InNaSe₂ [R-3m], temperature: 600, carriers: electrons, doping: 19 by derived from strained cells' stresses (r²SCAN+rVV10) => speed of longitudinal sound 4.0 km/s